Crystal & Symmetry & Theory & Result & experiment \\
\hline
Pt & R3̄m & r2SCAN & ħω_p (intraband, unscreened) 7.71 eV; lowest unscreened intraband plasma energy over electric-field directions 6.60 eV; localised surface plasmon Q factor (−ε1/ε2) for 633 nm light 1.1; absorptance averaged over the solar spectrum in the opaque limit 20 %; daylight transmission at 10 nm thickness 19 %; width of the hyperbolic region 0.00 eV & Pt (Fm-3m): plasma energy = 6.6 eV (300 K, infrared Drude fit) \\
Zr₄PdAu & Cmmm & r2SCAN & ħω_p (intraband, unscreened) 3.74 eV; lowest unscreened intraband plasma energy over electric-field directions 3.58 eV; position of the lowest plasmon resonance 13.55 eV; localised surface plasmon Q factor (−ε1/ε2) for 633 nm light 0.16; absorptance averaged over the solar spectrum in the opaque limit 39 %; daylight transmission at 10 nm thickness 18 % & - \\
Sc3MoC3 & Cmcm & r2SCAN & ħω_p (intraband, unscreened) 2.47 eV; lowest unscreened intraband plasma energy over electric-field directions 1.99 eV; position of the lowest plasmon resonance 18.03 eV; absorptance averaged over the solar spectrum in the opaque limit 54 %; daylight transmission at 10 nm thickness 36 %; width of the hyperbolic region 0.00 eV & - \\
MgRhPdAl & F-43m & r2SCAN & ħω_p (intraband, unscreened) 5.74 eV; position of the lowest plasmon resonance 17.24 eV; localised surface plasmon Q factor (−ε1/ε2) for 633 nm light 0.40; absorptance averaged over the solar spectrum in the opaque limit 39 %; daylight transmission at 10 nm thickness 37 %; mean imaginary dielectric constant ε₂ due to interband transitions at wavelengths of 800 to 2500 nm 23 & - \\